First-principles data

At the DFT (LDA) level, In3Al2N5 in I-4m2 shows a unit cell volume (20 atoms) of 258.0 Å³ and a volume per atom of 12.90 Å³.
According to DFT-HSE06, GaAgPd4 in No. 65 has a unit cell volume (12 atoms) of 182.5 Å³ and a volume per atom of 15.21 Å³.